Simulation summary

monoclinic SnRb2F2Cl4 [C2/m, monoclinic], in the Rb2GeF2Cl4 lattice
functional: DFT-HSE06
average nearest-neighbor distance: 2.372 Å
average distance from the Sn site to its 2 nearest neighbors: 1.976 Å

single-layer tin selenide/silver(100) interface
functional: r2SCAN+rVV10
unrelaxed separation energy per unit area: 0.891 J m-2
vertical separation dz at the interface: 2.64 Å
WF of the contact: 4.28 eV
vacuum level (VL) shift due to the added sheet: -0.266 eV

tetragonal Ga2AuIrCa [P4/nmm, tetragonal]
functional: DFT-r2SCAN
computed Eg (with SOC): 0.00 eV

LiLa4AuO8 [Cmmm]
functional: DFT-HSE06
computed energy gap: 3.4 eV

monoclinic Pu2Br2Cl3 [C2/m, monoclinic]
functional: r2SCAN+U
site-projected magnetic moment of Pu: 5.17 μB
site-projected magnetic moment of Br: -0.03 μB

a-(La0.84Al0.16)2O3
functional: r2SCAN+rVV10
remark: a learned potential made the glass; this method failed its lab check; its conductivities tend to be low
thermal conductivity at room temperature from Allen-Feldman theory: 0.707 W/(m·K)
thermal diffusivity coefficient at room temperature: 0.341 mm²/s

orthorhombic Ag2Ca [Imma, orthorhombic]
functional: DFT-r2SCAN
√⟨u_a²⟩ of Ca at 298 K: 0.128 Å
Ca rms displacement from equilibrium along b, ⟨u_b²⟩^(1/2), at 298 K: 0.112 Å
298 K rms displacement ⟨u_c²⟩^(1/2) of calcium atoms: 0.125 Å
√⟨u_a²⟩ of Ag at 298 K: 0.119 Å
Ag rms displacement from equilibrium along b, ⟨u_b²⟩^(1/2), at 298 K: 0.148 Å
298 K rms displacement ⟨u_c²⟩^(1/2) of silver atoms: 0.124 Å

amorphous Ca0.8Al0.2O1.1 on GaN
functional: r2SCAN with hybrid band edges
remark: a learned potential made the glass
VBO (barrier for holes from GaN into Ca0.8Al0.2O1.1): 0.921 eV

rhombohedral SnPd2RuSc4 [R-3m, rhombohedral]
functional: DFT-r2SCAN
Sc 3d electron count per atom (filled states): 1.8
occupied Sc 3d band center relative to the Fermi level: -2.26 eV
Ru 4d electron count per atom (filled states): 7.6
occupied Ru 4d band center relative to the Fermi level: -2.09 eV
Pd 4d electron count per atom (filled states): 9.3
occupied Pd 4d band center relative to the Fermi level: -3.53 eV

orthorhombic SnMg [Amm2, orthorhombic]
functional: DFT-r2SCAN
real part ε1 of the complex permittivity for 633 nm light: -27
imaginary part of the dielectric function at 633 nm: 17

triclinic PdAgBaF6 [P1, triclinic]
functional: DFT-r2SCAN
d ln M/d ln V: 0.01
bulk modulus of elasticity: 57.9 GPa

LiCu2BiS4 [I-42m]
functional: SevenNet-0 (machine-learned potential)
cell volume per atom: 21 Å3/atom

InGa2AlBi2Sb2 [Pmm2]
functional: DFT-r2SCAN
cell volume per atom: 32 Å3/atom

tetragonal ZnHfAl [I4mm, tetragonal], in the MgHfZn lattice
functional: OFR2
D(E) averaged from about 0.2 eV below to about 0.2 eV above EF: 0.542 states/eV per atom
average Fermi velocity: 5.155 10⁵ m/s

rhombohedral Zr2GeAs [R-3m, rhombohedral]
functional: DFT-r2SCAN
volume-normalised absorption cross-section of a small spherical particle in water over 400–700 nm: 13 μm²/μm³
volume-normalised absorption cross-section of a small spherical particle in water over 700–1350 nm: 7.8 μm²/μm³

I4/mcm Zr2Si(101) on I-4 ZnGa2Se4(100)
functional: r2SCAN+rVV10 with HSE06 band edges
remark: this method failed a lab check: a barrier's change between two metals on one substrate
n-SBH: 0.969 eV
p-SBH: 1.46 eV

orthorhombic TcLiO4 [Cmcm, orthorhombic], in the LiMnO4 lattice
functional: DFT-PBEsol
photon energy at which the absorption coefficient reaches 10 μm⁻¹: 3.354 eV
reflectance at 589 nm: 18.48 %
refractive index n (λ = 589 nm): 2.508
extinction coefficient κ (λ = 589 nm): 0.000
refractive index n (λ = 193 nm): 2.020
extinction coefficient κ (λ = 193 nm): 1.589

NaInGeSe4 [I-4]
functional: r2SCAN+rVV10
electric field gradient Vzz at Na: 0.84 ×10²¹ V/m²
EFG asymmetry parameter η at the Na site: 0.00
unsigned quadrupole coupling constant (QCC) of Na: 2.12 MHz
frequency of the uppermost Na NQR line: 1.06 MHz
electric field gradient Vzz at In: 12.2 ×10²¹ V/m²
EFG asymmetry parameter η at the In site: 0.00

orthorhombic AlNaK2P2 [Ibam, orthorhombic], conduction-band electrons
functional: HSE06+SOC
Seebeck coefficient at 900 K and a carrier concentration of 1e+18 cm⁻³: -614 μV K⁻¹
Seebeck coefficient at 900 K and a carrier concentration of 1e+19 cm⁻³: -418 μV K⁻¹
Seebeck coefficient at 900 K and a carrier concentration of 1e+20 cm⁻³: -236 μV K⁻¹
Seebeck coefficient at 900 K and a carrier concentration of 1e+21 cm⁻³: -93 μV K⁻¹

tetragonal HgLi2Br4 [I-4, tetragonal]
functional: r2SCAN+SOC
ΔE vs. I-42m order: 0.213 meV atom⁻¹

orthorhombic W2Nb2TaSi10 [Fmmm, orthorhombic]
functional: r2SCAN-L
D(E) averaged from about 0.4 eV below to about 0.4 eV above EF: 0.235 states/eV per atom

tetragonal AlInCaSe4 [I-4, tetragonal]
functional: GLLB-SC
me*: 0.35 m_0

C5H6AgClN2O4 [P-1]
functional: r2SCAN+rVV10
mean force-constant self-term for Ag: 99 N/m
mean force-constant self-term for C: 814 N/m
mean force-constant self-term for O: 333 N/m
mean force-constant self-term for N: 721 N/m
mean force-constant self-term for H: 244 N/m
mean force-constant self-term for Cl: 1274 N/m

AlP0.625Sb0.375/Zn0.9375Mg0.0625Se on Ge(110)
functional: HSE06+SOC
remark: this method failed a lab check: barrier for electrons
CBO (Zn0.9375Mg0.0625Se relative to AlP0.625Sb0.375): 0.040 eV